Computed values

Ag₁₄ZnGe in Amm2, #38 was studied in DFT-r2SCAN, where its Ag 4d projected DOS at the Fermi level (states/eV per Ag atom) equals 0.045, its Zn 3d projected DOS at the Fermi level (states/eV per Zn atom) equals 0.007, its Ge 4s projected DOS at the Fermi level (states/eV per Ge atom) equals 0.090 and its Ge 4p projected DOS at the Fermi level (states/eV per Ge atom) equals 0.62.
Within DFT-r2SCAN, CaNi₂B₂ in C2/c, #15 is found to have a Ca 3d projected DOS at the Fermi level (states/eV per Ca atom) of 0.13, a Ni 3d projected DOS at the Fermi level (states/eV per Ni atom) of 0.22 and a B 2p projected DOS at the Fermi level (states/eV per B atom) of 0.18.
Ti₅NbSn₂ in I4/mmm, #139 was studied in DFT-r2SCAN, where its Ti 3d projected DOS at the Fermi level (states/eV per Ti atom) equals 0.89, its Nb 4d projected DOS at the Fermi level (states/eV per Nb atom) equals 0.53, its Sn 5s projected DOS at the Fermi level (states/eV per Sn atom) equals 0.004 and its Sn 5p projected DOS at the Fermi level (states/eV per Sn atom) equals 0.079.
Sc₂MoGa₅ in I4mm, #107 was studied in DFT-r2SCAN, where its Sc 3d projected DOS at the Fermi level (states/eV per Sc atom) equals 0.67, its Mo 4d projected DOS at the Fermi level (states/eV per Mo atom) equals 0.81, its Ga 4s projected DOS at the Fermi level (states/eV per Ga atom) equals 0.043 and its Ga 4p projected DOS at the Fermi level (states/eV per Ga atom) equals 0.19.
Within DFT-r2SCAN, PrPd₃S₄ in Pm-3n, #223 is found to have a Pr 5d projected DOS at the Fermi level (states/eV per Pr atom) of 0.020, a Pd 4d projected DOS at the Fermi level (states/eV per Pd atom) of 0.54 and a S 3p projected DOS at the Fermi level (states/eV per S atom) of 0.32.
CaBi₃S₆ in P2₁/m, #11 was studied in r2SCAN+rVV10, where its Ca 3d projected DOS at the Fermi level (states/eV per Ca atom) equals 0.054, its Bi 6s projected DOS at the Fermi level (states/eV per Bi atom) equals 0.14, its Bi 6p projected DOS at the Fermi level (states/eV per Bi atom) equals 0.036 and its S 3p projected DOS at the Fermi level (states/eV per S atom) equals 0.44.
LaPdPt in Imma, #74 was studied in DFT-r2SCAN, where its La 5d projected DOS at the Fermi level (states/eV per La atom) equals 0.45, its La 4f projected DOS at the Fermi level (states/eV per La atom) equals 0.071, its Pd 4d projected DOS at the Fermi level (states/eV per Pd atom) equals 0.17 and its Pt 5d projected DOS at the Fermi level (states/eV per Pt atom) equals 0.18.
Sc₉C₂Bi₃ in P-3m1, #164 was studied in DFT-r2SCAN, where its Sc 3d projected DOS at the Fermi level (states/eV per Sc atom) equals 0.98, its C 2p projected DOS at the Fermi level (states/eV per C atom) equals 0.065, its Bi 6s projected DOS at the Fermi level (states/eV per Bi atom) equals 0.012 and its Bi 6p projected DOS at the Fermi level (states/eV per Bi atom) equals 0.073.